Simulation summary

| formula | space group | method | result | experiment |
|---|---|---|---|---|
| alpha-titanium | P63/mmc, hexagonal | r2SCAN | density 4.59 g/cm³; energy above competing phases 22 meV/atom; cohesive energy 4.67 eV/atom; states at Fermi level 0.81 per eV per atom | density = 4.5 g/cm³ (298 K), cohesive energy = 4.85 eV per atom (tabulated as surface binding energy, taken equal to cohesive energy) |
| KLiZrO3 | Cmcm, orthorhombic | r2SCAN + spin-orbit coupling | valence spin splitting 0.00 meV; valence spin splitting coefficient α 0.00 eV Å; conduction spin splitting 0.00 meV; conduction spin splitting coefficient α 0.00 eV Å | - |